HISS gives a (100) film of Rb₃NiO₂ (about 9 Å thick) a largest atomic spin magnetic moment of 0.934 μ_B. B3LYP gives Eu₂H₃Cl in P3̄m1, No. 164 a largest atomic spin magnetic moment of 6.813 μ_B. HSE06 gives manganese aluminum in Pm3̄m, No. 221 (spins tetrahedral) a largest atomic spin magnetic moment of 3.393 μ_B. In experiments on MnAl (τ, P4/mmm), the ordered moment is 1.94 μB (for Mn). HSE06 predicts that Tl₄IrO₄ in C2/m, No. 12 has a largest atomic spin magnetic moment of 1.429 μ_B. HSE06 gives MnFe₂S₄ in C2/m, No. 12 (remark: doubtful: the cells may be in different spin or electronic states, so their differences needn't come from the stated change) a largest atomic spin magnetic moment of 2.285 μ_B. HSEsol gives the (001) surface of NiWO4 in P21/c (10.0 Å film) a largest atomic spin magnetic moment of 1.716 μ_B. HISS gives a Sr₂FeO₃(001) slab in Immm, No. 71 (12.4 Å film) a largest atomic spin magnetic moment of 3.531 μ_B. r2SCAN+rVV10 predicts that a rubidium nickel tribromide(101̄0) slab in P6₃/mmc, No. 194 (12.5 Å film) (remark: not the ground state) has a largest atomic spin magnetic moment of 1.543 μ_B.